| Compound | Symmetry | System | Functional | Remark | Result |
|---|---|---|---|---|---|
| Bi2Ge3Se6 | #160 | holes | r2SCAN + SOC | The undoped crystal's own electrons and holes change the coefficient by 10 μV/K or more up to 10²⁰ per cm³ at 300 K, up to 10²¹ at 600 K and up to 10²¹ at 900 K, and the second set's often at heavier doping and lower temperature too. Those values, of which some even have their sign reversed, hang on the overlap, and on giving electrons and holes the same relaxation time. r2SCAN can close a real gap. HSE06 gives these bands no gap | Seebeck coefficient α for a doping density of 1e+18/cm³ at room temperature -2 μV/K; Seebeck coefficient α for a doping density of 1e+19/cm³ at room temperature -2 μV/K; Seebeck coefficient α for a doping density of 1e+21/cm³ at room temperature 2 μV/K |
| barium hafnium sulfide (BaHfS3) | #62 | electron transport | HSE06 + SOC | - | Seebeck coefficient α for a doping density of 1e+18/cm³ at room temperature -426 μV/K; Seebeck coefficient α for a doping density of 1e+19/cm³ at room temperature -249 μV/K; Seebeck coefficient α for a doping density of 1e+20/cm³ at room temperature -133 μV/K; Seebeck coefficient α for a doping density of 1e+21/cm³ at room temperature -40 μV/K |
| C14H12CdN8S2 | #2 | electron transport | HSE06 + SOC | The electrons are so heavy that they may hop rather than move in bands, which the calculation assumes | Seebeck coefficient α for a doping density of 1e+18/cm³ at room temperature -703 μV/K; Seebeck coefficient α for a doping density of 1e+19/cm³ at room temperature -505 μV/K; Seebeck coefficient α for a doping density of 1e+20/cm³ at room temperature -306 μV/K; Seebeck coefficient α for a doping density of 1e+21/cm³ at room temperature -106 μV/K |
| YTeO3(NO3) | Cmce | holes | HSE06 + SOC | - | Seebeck coefficient α for a doping density of 1e+18/cm³ at room temperature 624 μV/K; Seebeck coefficient α for a doping density of 1e+19/cm³ at room temperature 426 μV/K; Seebeck coefficient α for a doping density of 1e+20/cm³ at room temperature 235 μV/K |
| Bi3ScO6 | #148 | electron transport | r2SCAN + SOC | - | Seebeck coefficient α for a doping density of 1e+18/cm³ at room temperature -594 μV/K; Seebeck coefficient α for a doping density of 1e+19/cm³ at room temperature -396 μV/K; Seebeck coefficient α for a doping density of 1e+20/cm³ at room temperature -205 μV/K; Seebeck coefficient α for a doping density of 1e+21/cm³ at room temperature -67 μV/K |
| 2H-silver cobalt oxide | - | electron transport | r2SCAN+U + SOC | - | Seebeck coefficient α for a doping density of 1e+18/cm³ at room temperature -603 μV/K; Seebeck coefficient α for a doping density of 1e+19/cm³ at room temperature -405 μV/K; Seebeck coefficient α for a doping density of 1e+20/cm³ at room temperature -213 μV/K; Seebeck coefficient α for a doping density of 1e+21/cm³ at room temperature -68 μV/K |
| RhSeF | #156 | holes | HSE06 + SOC | - | Seebeck coefficient α for a doping density of 1e+18/cm³ at room temperature 484 μV/K; Seebeck coefficient α for a doping density of 1e+19/cm³ at room temperature 289 μV/K; Seebeck coefficient α for a doping density of 1e+20/cm³ at room temperature 117 μV/K; Seebeck coefficient α for a doping density of 1e+21/cm³ at room temperature 32 μV/K |
| ordered Ga0.25Al0.75P | #215 | electron transport | r2SCAN + SOC | - | Seebeck coefficient α for a doping density of 1e+18/cm³ at room temperature -520 μV/K; Seebeck coefficient α for a doping density of 1e+19/cm³ at room temperature -323 μV/K; Seebeck coefficient α for a doping density of 1e+20/cm³ at room temperature -139 μV/K; Seebeck coefficient α for a doping density of 1e+21/cm³ at room temperature -38 μV/K |
| cesium alanate (CsAlH4) | #62 | holes | r2SCAN + SOC | The holes are so heavy that they may hop rather than move in bands, which the calculation assumes | Seebeck coefficient α for a doping density of 1e+18/cm³ at room temperature 784 μV/K; Seebeck coefficient α for a doping density of 1e+19/cm³ at room temperature 585 μV/K; Seebeck coefficient α for a doping density of 1e+20/cm³ at room temperature 387 μV/K; Seebeck coefficient α for a doping density of 1e+21/cm³ at room temperature 190 μV/K |
| LiAg3O2 | #72 | electron transport | r2SCAN + SOC | The undoped crystal's own electrons and holes change the coefficient by 10 μV/K or more up to 10¹⁸ per cm³ at 900 K, and the second set's often at heavier doping and lower temperature too. Those values hang on the gap, and on giving electrons and holes the same relaxation time. r2SCAN usually makes a gap too narrow. HSE06 gives these bands a gap of 1.83 eV | Seebeck coefficient α for a doping density of 1e+18/cm³ at room temperature -512 μV/K; Seebeck coefficient α for a doping density of 1e+19/cm³ at room temperature -316 μV/K; Seebeck coefficient α for a doping density of 1e+20/cm³ at room temperature -135 μV/K; Seebeck coefficient α for a doping density of 1e+21/cm³ at room temperature -33 μV/K |
| In2GeTe4 | #121 | electron transport | HSE06 + SOC | - | Seebeck coefficient α for a doping density of 1e+18/cm³ at room temperature -385 μV/K; Seebeck coefficient α for a doping density of 1e+19/cm³ at room temperature -209 μV/K; Seebeck coefficient α for a doping density of 1e+20/cm³ at room temperature -74 μV/K; Seebeck coefficient α for a doping density of 1e+21/cm³ at room temperature -23 μV/K |
| Sr3Lu2O6 | #139 | electron transport | r2SCAN + SOC | - | Seebeck coefficient α for a doping density of 1e+18/cm³ at room temperature -384 μV/K; Seebeck coefficient α for a doping density of 1e+19/cm³ at room temperature -196 μV/K; Seebeck coefficient α for a doping density of 1e+20/cm³ at room temperature -85 μV/K; Seebeck coefficient α for a doping density of 1e+21/cm³ at room temperature -33 μV/K |
| zinc indium telluride (ZnIn2Te4) | #111 | electron transport | HSE06 + SOC | - | Seebeck coefficient α for a doping density of 1e+18/cm³ at room temperature -383 μV/K; Seebeck coefficient α for a doping density of 1e+19/cm³ at room temperature -207 μV/K; Seebeck coefficient α for a doping density of 1e+20/cm³ at room temperature -75 μV/K |
| calcium zirconium oxide (CaZrO3) | #63 | electron transport | r2SCAN + SOC | - | Seebeck coefficient α for a doping density of 1e+18/cm³ at room temperature -469 μV/K; Seebeck coefficient α for a doping density of 1e+19/cm³ at room temperature -274 μV/K; Seebeck coefficient α for a doping density of 1e+20/cm³ at room temperature -107 μV/K; Seebeck coefficient α for a doping density of 1e+21/cm³ at room temperature -37 μV/K |
| Cu2HgSiTeS3 | #8 | electron transport | HSE06 + SOC | - | Seebeck coefficient α for a doping density of 1e+18/cm³ at room temperature -305 μV/K; Seebeck coefficient α for a doping density of 1e+19/cm³ at room temperature -148 μV/K; Seebeck coefficient α for a doping density of 1e+20/cm³ at room temperature -56 μV/K |
| zinc tungstate (ZnWO4) | #14 | holes | r2SCAN + SOC | The undoped crystal's own electrons and holes change the coefficient by 10 μV/K or more up to 10¹⁸ per cm³ at 900 K, and the second set's often at heavier doping and lower temperature too. Those values hang on the gap, and on giving electrons and holes the same relaxation time. r2SCAN usually makes a gap too narrow. HSE06 gives these bands a gap of 2.03 eV | Seebeck coefficient α for a doping density of 1e+18/cm³ at room temperature 465 μV/K; Seebeck coefficient α for a doping density of 1e+19/cm³ at room temperature 272 μV/K; Seebeck coefficient α for a doping density of 1e+20/cm³ at room temperature 109 μV/K; Seebeck coefficient α for a doping density of 1e+21/cm³ at room temperature 63 μV/K |